{"compound": "BaCa2P2", "space_group": "P-3m1", "method": "r²SCAN+rVV10", "unit-cell volume (5 atoms) [Å³]": 152.7, "volume per atom [Å³]": 30.54}
{"compound": "MnCo", "space_group": "P-6m2", "method": "DFT (PBEsol)", "unit-cell volume [Å³]": 20.05, "number of atoms in the cell": 2}
{"compound": "SbFeO3", "space_group": "R3c", "method": "DFT (PBEsol)", "cell volume V (hexagonal axes, 30 atoms) [Å³]": 370.0}
{"compound": "Mg4In4Sn5", "space_group": "I4/m", "method": "r2SCAN meta-GGA", "cell volume (26 atoms) [Å³]": 640.4}